{"formula": "monoclinic Sb2S3", "sg": "P2_1/c", "case": "free-standing 2D crystal, 2-layer stack", "xc": "r²SCAN+D3(BJ)", "cleavage energy [J/m2]": 0.4}
{"formula": "monoclinic HfZrS2Se2", "sg": "C2/m", "case": "free-standing 2D crystal, 5-layer stack", "xc": "rVV10", "cleavage energy [J/m2]": 0.4}
{"formula": "monoclinic Sb6SSe3Te5", "sg": "Cm", "case": "free-standing 2D crystal, layer number N = 1", "xc": "HSE06+D3", "cleavage energy [J/m2]": 0.2}
{"formula": "rhombohedral AlSiTe", "sg": "R-3m", "case": "free-standing 2D crystal, layer number N = 1", "xc": "LDA+SOC", "cleavage energy [J/m2]": 0.1}
{"formula": "monoclinic Mo5S3Se7", "sg": "Cm", "case": "free-standing 2D crystal, 2-layer stack", "xc": "rVV10", "cleavage energy [J/m2]": 0.5}
{"formula": "orthorhombic BSe", "sg": "Fmm2", "case": "free-standing 2D crystal, 4-layer stack", "xc": "LDA", "cleavage energy [J/m2]": 0.1}
{"formula": "monoclinic TaSn2PtSe8", "sg": "Pm", "case": "free-standing 2D crystal, layer number N = 1", "xc": "rVV10", "cleavage energy [J/m2]": 0.4}
{"formula": "monoclinic MnTe2S6", "sg": "C2/m", "case": "free-standing 2D crystal, 2-layer stack", "xc": "r²SCAN+rVV10", "cleavage energy [J/m2]": 0.3}
{"formula": "rhombohedral MnC2O6", "sg": "R-3", "case": "free-standing 2D crystal, 4-layer stack", "xc": "r²SCAN+rVV10", "cleavage energy [J/m2]": 0.3}
{"formula": "trigonal TiSn2S6", "sg": "P-31m", "case": "free-standing 2D crystal, layer number N = 1", "xc": "HSE06+D3", "cleavage energy [J/m2]": 0.2}
{"formula": "TaSn2Se6", "sg": "C2/m", "case": "sheet, 1 layer", "xc": "rVV10", "cleavage energy [J/m2]": 0.4}
{"formula": "monoclinic NbMo2Se6", "sg": "Cm", "case": "free-standing 2D crystal, layer number N = 1", "xc": "rVV10", "cleavage energy [J/m2]": 0.5}